DFT results

Tl2B12H12 (space group Fm-3) was studied in r²SCAN, where its H 1s orbital occupancy per atom equals 0.9 and its mean energy of the filled hydrogen 1s states measured from the valence band edge equals -2.93 eV.

Within r2SCAN+rVV10, Rb3Pb2USe6 (space group C2/m) is found to have a U 5f orbital occupancy per atom of 2.8, a mean energy of the filled uranium 5f states measured from the valence band edge of -0.67 eV, a Se 4p orbital occupancy per atom of 4.7 and a mean energy of the filled selenium 4p states measured from the valence band edge of -1.60 eV.

Within r2SCAN+U, Cs4Mn2PdF12 (space group I41/amd) is found to have a F 2p orbital occupancy per atom of 5.7 and a mean energy of the filled fluorine 2p states measured from the valence band edge of -3.66 eV.

Rb2AcUTe4 (space group P2/m) was studied in r2SCAN+rVV10, where its U 5f orbital occupancy per atom equals 3.2, its mean energy of the filled uranium 5f states measured from the valence band edge equals -0.22 eV, its Te 5s orbital occupancy per atom equals 1.7, its mean energy of the filled tellurium 5s states measured from the valence band edge equals -10.97 eV, its Te 5p orbital occupancy per atom equals 4.7 and its mean energy of the filled tellurium 5p states measured from the valence band edge equals -2.62 eV.

Within r2SCAN+rVV10, Rb2MnSe3 (space group Cmcm) is found to have a Rb 4p orbital occupancy per atom of 6.0, a band center ε_4p − EF of occupied Rb states of -11.04 eV, a Mn 3d orbital occupancy per atom of 5.4, a band center ε_3d − EF of occupied Mn states of -3.03 eV, a Se 4p orbital occupancy per atom of 4.9 and a band center ε_4p − EF of occupied Se states of -2.13 eV.

Within r²SCAN, YCo(CN)6 (space group P63/mmc) is found to have a N 2p orbital occupancy per atom of 3.6 and a mean energy of the filled nitrogen 2p states measured from the valence band edge of -2.29 eV.

C15H10BrFO2S (space group P-1) was studied in r2SCAN+rVV10, where its S 3p orbital occupancy per atom equals 2.8, its mean energy of the filled sulfur 3p states measured from the valence band edge equals -5.05 eV, its Br 4p orbital occupancy per atom equals 5.0, its mean energy of the filled bromine 4p states measured from the valence band edge equals -2.45 eV, its F 2p orbital occupancy per atom equals 5.2 and its mean energy of the filled fluorine 2p states measured from the valence band edge equals -6.40 eV.

Ba2Rh2Ir3B4 (space group Fmmm) was studied in r²SCAN, where its B 2p orbital occupancy per atom equals 2.5 and its band center ε_2p − EF of occupied B states equals -3.80 eV.

MgAu2Al (space group Fm-3m) was studied in r²SCAN, where its Au 5d orbital occupancy per atom equals 9.7, its band center ε_5d − EF of occupied Au states equals -5.55 eV, its Al 3p orbital occupancy per atom equals 2.9 and its band center ε_3p − EF of occupied Al states equals -4.13 eV.

TmNiAl4 (space group Cmcm) was studied in r²SCAN, where its Tm 5d orbital occupancy per atom equals 2.4, its band center ε_5d − EF of occupied Tm states equals -2.66 eV, its Ni 3d orbital occupancy per atom equals 8.9, its band center ε_3d − EF of occupied Ni states equals -2.65 eV, its Al 3p orbital occupancy per atom equals 2.2 and its band center ε_3p − EF of occupied Al states equals -3.64 eV.

Ba4AuIn2 (space group I4/mmm) was studied in r²SCAN, where its In 5p orbital occupancy per atom equals 2.8 and its band center ε_5p − EF of occupied In states equals -0.93 eV.

Cs2Te2O5 (space group Pbca) was studied in r²SCAN, where its Cs 5p orbital occupancy per atom equals 6.0, its mean energy of the filled cesium 5p states measured from the valence band edge equals -6.78 eV, its Te 5s orbital occupancy per atom equals 1.3, its mean energy of the filled tellurium 5s states measured from the valence band edge equals -8.18 eV, its Te 5p orbital occupancy per atom equals 2.0 and its mean energy of the filled tellurium 5p states measured from the valence band edge equals -4.01 eV.

CaMg2CuAu4 (space group R-3m) was studied in r²SCAN, where its Cu 3d orbital occupancy per atom equals 9.8, its band center ε_3d − EF of occupied Cu states equals -2.50 eV, its Au 5d orbital occupancy per atom equals 9.8 and its band center ε_5d − EF of occupied Au states equals -4.87 eV.

Within r²SCAN, Sc2HfCo2 (space group C2/c) is found to have a Sc 3d orbital occupancy per atom of 1.8, a band center ε_3d − EF of occupied Sc states of -1.84 eV, a Hf 5d orbital occupancy per atom of 3.3, a band center ε_5d − EF of occupied Hf states of -2.04 eV, a Co 3d orbital occupancy per atom of 7.9 and a band center ε_3d − EF of occupied Co states of -1.89 eV.

VRh8 (space group I4/mmm) was studied in r²SCAN, where its V 3d orbital occupancy per atom equals 3.7, its band center ε_3d − EF of occupied V states equals -2.28 eV, its Rh 4d orbital occupancy per atom equals 8.2 and its band center ε_4d − EF of occupied Rh states equals -3.01 eV.

Within r²SCAN, Hf2FeZn (space group P4/mmm) is found to have a Hf 5d orbital occupancy per atom of 3.3, a band center ε_5d − EF of occupied Hf states of -2.05 eV, a Fe 3d orbital occupancy per atom of 6.9, a band center ε_3d − EF of occupied Fe states of -1.65 eV, a Zn 3d orbital occupancy per atom of 9.9 and a band center ε_3d − EF of occupied Zn states of -7.43 eV.

Within r2SCAN+rVV10, C19H15N3OS (space group P21) is found to have a C 2p orbital occupancy per atom of 2.8, a mean energy of the filled carbon 2p states measured from the valence band edge of -4.70 eV, a H 1s orbital occupancy per atom of 0.7, a mean energy of the filled hydrogen 1s states measured from the valence band edge of -5.53 eV, an O 2p orbital occupancy per atom of 4.6 and a mean energy of the filled oxygen 2p states measured from the valence band edge of -3.13 eV.

RbK3Ru2O8 (space group P-3m1) was studied in r²SCAN, where its Rb 4p orbital occupancy per atom equals 5.9, its mean energy of the filled rubidium 4p states measured from the valence band edge equals -10.37 eV, its K 3p orbital occupancy per atom equals 6.0, its mean energy of the filled potassium 3p states measured from the valence band edge equals -13.71 eV, its Ru 4d orbital occupancy per atom equals 5.4 and its mean energy of the filled ruthenium 4d states measured from the valence band edge equals -5.77 eV.

Within r2SCAN+rVV10, Ba2MnSnTe5 (space group Cmc2_1) is found to have a Sn 5p orbital occupancy per atom of 2.3, a Te 5s orbital occupancy per atom of 1.8, a band center ε_5s − EF of occupied Te states of -10.56 eV, a Te 5p orbital occupancy per atom of 4.9 and a band center ε_5p − EF of occupied Te states of -1.99 eV.

Within r²SCAN, LaAuIn4 (space group Cmcm) is found to have a La 5d orbital occupancy per atom of 2.2, a band center ε_5d − EF of occupied La states of -2.37 eV, a La 4f orbital occupancy per atom of 0.2, a band center ε_4f − EF of occupied La states of -1.22 eV, an Au 5d orbital occupancy per atom of 9.5 and a band center ε_5d − EF of occupied Au states of -5.50 eV.

MgAu4Zn2Sn (space group R-3m) was studied in r²SCAN, where its Au 5d orbital occupancy per atom equals 9.8, its band center ε_5d − EF of occupied Au states equals -5.02 eV, its Zn 3d orbital occupancy per atom equals 10, its band center ε_3d − EF of occupied Zn states equals -7.83 eV, its Sn 5s orbital occupancy per atom equals 1.8 and its band center ε_5s − EF of occupied Sn states equals -7.11 eV.

Within r²SCAN, La4IrSi (space group P2_1/m) is found to have a Si 3p orbital occupancy per atom of 3.0 and a band center ε_3p − EF of occupied Si states of -1.72 eV.

VCrCo (space group P4/nmm) was studied in r²SCAN, where its V 3d orbital occupancy per atom equals 3.9, its band center ε_3d − EF of occupied V states equals -2.43 eV, its Cr 3d orbital occupancy per atom equals 5.1, its band center ε_3d − EF of occupied Cr states equals -2.40 eV, its Co 3d orbital occupancy per atom equals 7.7 and its band center ε_3d − EF of occupied Co states equals -3.16 eV.

Within r2SCAN+rVV10, La4Cu3Sb8 (space group P-4m2) is found to have a Sb 5s orbital occupancy per atom of 1.6, a band center ε_5s − EF of occupied Sb states of -9.21 eV, a Sb 5p orbital occupancy per atom of 3.5 and a band center ε_5p − EF of occupied Sb states of -2.57 eV.

Within r²SCAN, SrGaSnH (space group P3m1) is found to have a Ga 4s orbital occupancy per atom of 1.1, a mean energy of the filled gallium 4s states measured from the valence band edge of -7.39 eV, a Ga 4p orbital occupancy per atom of 2.4, a mean energy of the filled gallium 4p states measured from the valence band edge of -3.65 eV, a Sn 5s orbital occupancy per atom of 1.3 and a mean energy of the filled tin 5s states measured from the valence band edge of -7.50 eV.

Within r2SCAN+U, K2FeO4 (space group Pnma) is found to have a K 3p orbital occupancy per atom of 6.0, a mean energy of the filled potassium 3p states measured from the valence band edge of -11.56 eV, a Fe 3d orbital occupancy per atom of 5.7, a mean energy of the filled iron 3d states measured from the valence band edge of -4.85 eV, an O 2p orbital occupancy per atom of 4.8 and a mean energy of the filled oxygen 2p states measured from the valence band edge of -2.22 eV.

Within r²SCAN, FeCu5Au6 (space group Immm) is found to have a Fe 3d orbital occupancy per atom of 6.6, a band center ε_3d − EF of occupied Fe states of -3.30 eV, a Cu 3d orbital occupancy per atom of 9.8, a band center ε_3d − EF of occupied Cu states of -2.54 eV, an Au 5d orbital occupancy per atom of 9.7 and a band center ε_5d − EF of occupied Au states of -4.85 eV.

Within r2SCAN+rVV10, BaAg2AlTe4 (space group I-42m) is found to have an Ag 4d orbital occupancy per atom of 9.9, a band center ε_4d − EF of occupied Ag states of -4.11 eV, a Ba 5p orbital occupancy per atom of 6.0, a band center ε_5p − EF of occupied Ba states of -13.17 eV, an Al 3p orbital occupancy per atom of 1.9 and a Te 5s orbital occupancy per atom of 1.8.

Within r²SCAN, Mo3SnN (space group Pm-3m) is found to have a N 2p orbital occupancy per atom of 4.0 and a band center ε_2p − EF of occupied N states of -6.69 eV.

Mg2AuAl3 (space group P6_3/mmc) was studied in r²SCAN, where its Au 5d orbital occupancy per atom equals 9.6, its band center ε_5d − EF of occupied Au states equals -6.26 eV, its Al 3p orbital occupancy per atom equals 2.8 and its band center ε_3p − EF of occupied Al states equals -4.04 eV.

BaZnBi2 (space group P4/nmm) was studied in r2SCAN+rVV10, where its Bi 6p orbital occupancy per atom equals 4.1 and its band center ε_6p − EF of occupied Bi states equals -2.16 eV.

Within r²SCAN, CoPd4Zn5 (space group P4/mmm) is found to have a Co 3d orbital occupancy per atom of 8.0, a band center ε_3d − EF of occupied Co states of -1.91 eV, a Pd 4d orbital occupancy per atom of 9.6, a band center ε_4d − EF of occupied Pd states of -3.40 eV, a Zn 3d orbital occupancy per atom of 10 and a band center ε_3d − EF of occupied Zn states of -7.47 eV.